Computed values

| compound | space group | case | theory | remark | result |
|---|---|---|---|---|---|
| TaN (11-20) (P-62m) deposited on tetragonal MnO<sub>2</sub> (100) | - | - | r2SCAN+rVV10 | - | shortest distance across 1.94 Å |
| AlZn | R-3m | - | r²SCAN | - | resistivity at 300 K of a square wire 8 nm wide in r2SCAN, with any correction for spin-orbit coupling 9.7 μΩ cm; Drude lifetime of the electrons at 300 K in r2SCAN, with any correction for spin-orbit coupling 10.7 fs; phonon-limited resistivity at 77 K by Ziman's formula 0.64 μΩ cm; plasma energy in r2SCAN, with any correction for spin-orbit coupling 10.42 eV; rise of the phonon-limited resistivity with temperature at 300 K in r2SCAN, with any correction for spin-orbit coupling 0.371 % per K; ratio of the highest to the lowest resistivity by direction in r2SCAN, with any correction for spin-orbit coupling 1.20 |
| Hf2TiGa intermetallic | P4/mmm | - | r²SCAN | - | states at the Fermi level per eV per atom of its element (Hf 5d) 0.74; states at the Fermi level per eV per atom of its element (Ti 3d) 0.97; states at the Fermi level per eV per atom of its element (Ga 4s) 0.018; states at the Fermi level per eV per atom of its element (Ga 4p) 0.23 |
| GaAlB2N4 | Pm | - | GGA-PBEsol | - | lowest optical phonon at the zone centre (negative if imaginary) 201.0 cm⁻¹; mean electronic relative permittivity 5.128; long-wavelength refractive index (mean over directions) 2.265 |
| CoK<sub>4</sub>O<sub>4</sub> | P4<sub>2</sub>/nmc | evaluated at temperature T = 300 K | r2SCAN+U | - | lattice thermal conductivity within one 100 nm grain (a) 1.3 W/(m K); lattice thermal conductivity within one 100 nm grain (b) 1.3 W/(m K); lattice thermal conductivity within one 100 nm grain (c) 1.2 W/(m K) |
| AlLaTeSe | P1 | 2/2 SL | GGA-PBEsol | - | bulk modulus 59 GPa |
| Al<sub>3</sub>ZnZr<sub>3</sub>Ge<sub>2</sub> | P-62m | - | r²SCAN | - | wavelength (dip in reflectance) 680 nm; reflectance (dip in reflectance) 50 % |
| SnY<sub>2</sub>Sb | Cmcm | (010)-oriented surface | r2SCAN+rVV10 | - | work function 4.15 eV |
| sodalite-type tetracalcium trialuminate | - | hole carriers | HSE06 + spin-orbit coupling | The holes are so heavy that they may hop rather than move in bands, which the calculation assumes | Seebeck coefficient at 900 K (doping 1e+18 per cm³) 1005 μV/K; Seebeck coefficient at 900 K (doping 1e+19 per cm³) 808 μV/K; Seebeck coefficient at 900 K (doping 1e+20 per cm³) 610 μV/K; Seebeck coefficient at 900 K (doping 1e+21 per cm³) 414 μV/K |
| Fr<sub>6</sub>I<sub>2</sub>Cl<sub>3</sub> | C2/m | - | r2SCAN+rVV10 | - | states at Fermi level with spin-orbit coupling 0.14 per eV per atom |
| RbKCl2F12 | R-3 | +2% biaxial strain in the (11-20) plane | PET-OMat-S (machine-learned potential) | - | energy relative to the unstrained cell 0.923 meV/atom; mean in-plane stress, positive in tension 0.452 GPa |
| TiWMo2Si8 | Pmmm | - | HSE | - | calculated band gap 0.00 eV |
| Sb<sub>2</sub>SiTe<sub>4</sub> | R-3m | n-type conduction | r2SCAN + spin-orbit coupling | The undoped crystal's own electrons and holes change the coefficient by 10 μV/K or more up to 10¹⁹ per cm³ at 300 K, up to 10²⁰ at 600 K and up to 10²⁰ at 900 K, and the second set's often at heavier doping and lower temperature too. Those values, of which some even have their sign reversed, hang on the gap, and on giving electrons and holes the same relaxation time. r2SCAN usually makes a gap too narrow. HSE06 gives these bands a gap of 0.13 eV | Seebeck coefficient at 300 K (doping 1e+18 per cm³) -55 μV/K; Seebeck coefficient at 300 K (doping 1e+19 per cm³) -174 μV/K; Seebeck coefficient at 300 K (doping 1e+20 per cm³) -87 μV/K; Seebeck coefficient at 300 K (doping 1e+21 per cm³) -64 μV/K |
| CuCaP | P6<sub>3</sub>/mmc | - | r²SCAN | - | quadrupole coupling size (Cu) 62.5 MHz; highest NQR line (Cu) 31.3 MHz; field gradient Vzz (P) -0.87 ×10²¹ V/m²; field gradient's asymmetry (P) 0.00 |
| Ag<sub>2</sub>GeSiTe<sub>4</sub> | Fmm2 | n-type conduction | r2SCAN + spin-orbit coupling | The undoped crystal's own electrons and holes change the coefficient by 10 μV/K or more up to 10¹⁸ per cm³ at 300 K, up to 10¹⁹ at 600 K and up to 10¹⁹ at 900 K, and the second set's often at heavier doping and lower temperature too. Those values hang on the gap, and on giving electrons and holes the same relaxation time. r2SCAN usually makes a gap too narrow. HSE06 gives these bands a gap of 0.41 eV | highest power factor over relaxation time (300 K) 16 ×10¹⁰ W/(m K² s); highest power factor over relaxation time (600 K) 49 ×10¹⁰ W/(m K² s); highest power factor over relaxation time (900 K) 81 ×10¹⁰ W/(m K² s) |
| Hf5NbPd2 | I4/mmm | - | GGA-PBEsol | - | volume 18.9 Å³ per atom |
| Al<sub>2</sub>Os<sub>3</sub>Ge<sub>2</sub>Si | P-4n2 | (001)-oriented surface | r²SCAN | - | surface ionization energy 4.51 eV |
| Bi<sub>3</sub>In | C222 | - | r2SCAN+rVV10 | - | shear modulus 8.1 GPa; Young's modulus 23.1 GPa; Poisson ratio 0.42; density 9.87 g/cm³; hydrostatic bulk modulus 50.4 GPa; universal anisotropy index 9.7 |
| Sn<sub>2</sub>MgAs<sub>2</sub> | - | film, in (11-20) orientation,, thickness t ≈ 8 Å (ordered-cell indices) | r²SCAN | - | electron affinity 4.52 eV |
| SnAl<sub>2</sub>Fe<sub>3</sub> | P-3m1 | - | GGA-PBEsol | - | shear modulus (Hill average) 102.7 GPa; Young's modulus (Hill average) 260.5 GPa; elastic constant C11 340.2 GPa; elastic constant C12 120.1 GPa; elastic constant C13 104.4 GPa; elastic constant C33 349.7 GPa |
| Co<sub>3</sub>Ni<sub>2</sub>S<sub>8</sub> | P6<sub>3</sub>mc | - | r²SCAN | - | nearest neighbours (Ni–S) 2.12 Å; nearest neighbours (Co–S) 2.21 Å |
| SnMgCu<sub>2</sub>Te<sub>4</sub> | Pmn2<sub>1</sub> | - | r2SCAN+rVV10 | - | band centre from the valence band top (filled shells, Te 5s) -11.68 eV; electrons per atom (filled shells, Te 5p) 4.7; band centre from the valence band top (filled shells, Te 5p) -3.14 eV |
| GaInHf<sub>4</sub>C<sub>2</sub> | P-6m2 | (10-10)-oriented surface | r²SCAN | - | surface energy 1.94 J/m² |
| CuSeO3 | P21/m | - | r2SCAN+rVV10 shifted to the HSE06 gap | - | onset of direct absorption at 1 per μm 3.82 eV; calculated onset above band gap 0.51 eV; onset of direct absorption at 10 per μm 3.88 eV; direct absorption at 589 nm 0.00 per μm; efficiency of an ideal solar cell 0.5 μm thick by direct absorption 0.4 % |
| Zr<sub>2</sub>Ge<sub>3</sub> | Pmmn | (001)-oriented surface, slab: large | RPBE | - | adsorption energy of H by RPBE 0.08 eV; adsorption energy of OH by RPBE 0.34 eV; adsorption energy of H less that of OH by RPBE -0.27 eV |
| PbBiO(AsO4) | C2/m | (11-1) surface, ending in Pb over O, from the bulk band edges | r²SCAN | - | surface ionization energy 5.89 eV |
| OsTiTe | F-43m | using the TiFeTe cell parameters | PBEsol+DMFT | - | largest lasting moment of a d shell in the paramagnet 0.000 μB; largest instantaneous moment of a d shell 1.543 μB |
| Zn<sub>2</sub>Mg<sub>3</sub>Ba | P6/mmm | - | r²SCAN | - | bulk modulus 37 GPa |
| BaAcAg4 | P6/mmm | - | r²SCAN | - | calculated band gap 0.00 eV |
| PtNi<sub>2</sub>Si | Pmma | - | MACE-MPA-0 (machine-learned potential) | doubtful: the cell's symmetry or starting geometry may have kept it from a lower structure | volume 12.3 Å³ per atom |
| Ca<sub>2</sub>Si<sub>3</sub>S | R-3m | - | r²SCAN | - | density 2.45 g/cm³; energy above competing phases 24 meV/atom; cohesive energy 4.53 eV/atom |
| La_Si substitutional defect at the Si(001)-SiO<sub>2</sub> interface, rough-interface model | - | 1.69×10¹⁴/cm² | r²SCAN | a lone dopant may differ; an idealized interface; this method failed its lab check | potential step from the dopant (rise of SiO2's bands against Si's) -1.06 eV |